First-principles data

Q: What does r2SCAN give for orthorhombic BiLa2SbO4Te2 [Amm2, No. 38]?
A: The unit-cell volume (20 atoms) is 416.3 Å³.

Q: What does r2SCAN give for monoclinic FeKSe2 [C2/c, No. 15]?
A: The unit-cell volume is 449.4 Å³ and the number of formula units Z is 4.

Q: What does r2SCAN give for vacancy-ordered double perovskite Rb2TeCl6 [Fm-3m]?
A: The unit-cell volume (36 atoms) is 1095 Å³ and the volume per atom is 30.42 Å³.

Q: What does r2SCAN give for tetragonal ZnNi2Mg [P4/mmm, No. 123]?
A: The unit-cell volume (4 atoms) is 49.60 Å³.

Task: estimate the r2SCAN result for hexagonal Ga3Lu5 [P63/mcm, No. 193].
Answer: unit-cell volume (16 atoms) 381.3 Å³

Task: estimate the PBEsol result for zinc-blende cadmium sulfide [F-43m, No. 216].
Answer: unit-cell volume 198.6 Å³ and number of formula units Z 4

Task: estimate the rVV10 result for monoclinic BiSb3Te4Br4 [Cm, No. 8].
Answer: unit-cell volume (24 atoms) 847.3 Å³

Task: estimate the HSE06 result for monoclinic AlCu4PtCo [Pm, No. 6] (remark: doubtful: the cell isn't fully relaxed).
Answer: unit-cell volume (Z = 2) 183.6 Å³

Task: estimate the r2SCAN result for tetragonal Pt2LaSr [P4/mmm, No. 123].
Answer: unit-cell volume 98.76 Å³ and number of atoms in the cell 4

Task: estimate the r2SCAN result for ArKTeF7 [Cmcm].
Answer: unit-cell volume 796.0 Å³ and number of atoms in the cell 40

Q: What does r2SCAN give for chalcopyrite CuBSe2 [I-42d]?
A: The unit-cell volume (Z = 4) is 270.2 Å³.

Task: estimate the revPBE result for trigonal PbHf2Sr3O9 [P-3m1, No. 164].
Answer: unit-cell volume 226.4 Å³ and number of atoms in the cell 15

Task: estimate the HSE06 result for hexagonal Zn12NbTa3 [P-6m2, No. 187].
Answer: unit-cell volume 255.6 Å³, number of atoms in the cell 16 and volume per atom 15.98 Å³

Q: What does PBEsol give for delta-AuSn [P63/mmc, No. 194]?
A: The unit-cell volume is 90.18 Å³ and the number of formula units Z is 2.

Task: estimate the r²SCAN+rVV10 result for rhombohedral Pb5I2F8 [R3m, No. 160].
Answer: unit-cell volume (hexagonal axes) 894.2 Å³, number of formula units Z 3 and volume per atom 19.87 Å³

Q: What does PBEsol give for tetragonal HfSi5N8 [I-4, No. 82]?
A: The unit-cell volume (Z = 2) is 293.2 Å³.

Q: What does PBEsol give for CsCuF6 [R-3]?
A: The unit-cell volume (hexagonal axes, Z = 3) is 391.0 Å³.

Q: What does r²SCAN+rVV10 give for orthorhombic PaO2Br [Cmcm, No. 63]?
A: The unit-cell volume (Z = 4) is 340.3 Å³.

Q: What does GAM give for monoclinic ZnCu2GeS3Te [Cm, No. 8]?
A: The unit-cell volume is 354.5 Å³, the number of atoms in the cell is 16 and the volume per atom is 22.16 Å³.

Q: What does r2SCAN give for monoclinic GeTa4Mo4Se15 [Cm, No. 8]?
A: The unit-cell volume (Z = 2) is 1085 Å³.

Q: What does SevenNet-0 (machine-learned potential) give for trigonal InGeAlTe3 [P3m1, No. 156]?
A: The unit-cell volume is 177.1 Å³ and the number of atoms in the cell is 6.

Task: estimate the PBEsol result for L12 Ir3Zr.
Answer: unit-cell volume (4 atoms) 60.91 Å³

Q: What does MACE-MPA-0 (machine-learned potential) give for Pb2HfNbO6 [I4mm]?
A: The unit-cell volume is 289.1 Å³, the number of atoms in the cell is 20 and the volume per atom is 14.45 Å³.

Task: estimate the CAM-B3LYP result for monoclinic AlScLu2O6 [C2/m, No. 12].
Answer: unit-cell volume 222.5 Å³ and number of atoms in the cell 20